Calculated properties

compound, symmetry, method, remark, result
PbSiAs2, R3m, PBE+D3(BJ), -, unit-cell volume (hexagonal axes) 340.4 Å³; number of formula units Z 3; volume per atom 28.36 Å³
ZnInGeAs3, Cm, r2SCAN+rVV10, -, unit-cell volume 289.8 Å³; number of atoms in the cell 12
HfTaAl2, Cmmm, SevenNet-0 (machine-learned potential), doubtful: it relaxed to a cell whose proportions differ from the given one's by over 8%, volume of the conventional unit cell (8 atoms) 141.2 Å³
Si4Ge3C, P-43m, PBEsol, -, volume of the conventional unit cell (8 atoms) 144.7 Å³; volume per atom 18.09 Å³
Na3SrNiGe, P4/nmm, r2SCAN, -, unit cell volume 365.9 Å³; number of atoms in the cell 12
Co2AgCu, Pmma, PBEsol, -, unit cell volume 98.18 Å³; number of formula units Z 2
Rb2In2As2O, C2/m, MACE-MPA-0+D3(BJ) (machine-learned potential), -, unit cell volume (14 atoms) 371.9 Å³; volume per atom 26.57 Å³
Pt2RhCo4Ni, P4/mmm, r2SCAN, -, volume of the unit cell 100.6 Å³; number of atoms in the cell 8
zinc-blende mercury(II) telluride, -, PBE, -, volume of the unit cell 297.2 Å³; number of formula units Z 4
rock-salt YN, Fm-3m, PET-OMat-S+D3(BJ) (machine-learned potential), -, unit cell volume (8 atoms) 115.2 Å³; volume per atom 14.39 Å³
WNBr3, P21/m, r2SCAN+rVV10, -, unit-cell volume 281.1 Å³; number of atoms in the cell 10; volume per atom 28.11 Å³
SbOF3, Cmc21, HSE06+D3, -, volume of the unit cell 266.2 Å³; number of atoms in the cell 20
Ti2MoAu, Fm-3m, MACE-MPA-0 (machine-learned potential), -, conventional cell volume (16 atoms) 258.4 Å³
tin(IV) oxide, P-3m1, LDA, -, cell volume 38.61 Å³; number of formula units Z 1
TlPb2BrCl6, P21/c, r2SCAN+rVV10, -, unit cell volume 1093 Å³; number of formula units Z 4
NiTi2O2(PO4)2, P21/c, r2SCAN+U, -, volume of the conventional unit cell (30 atoms) 344.4 Å³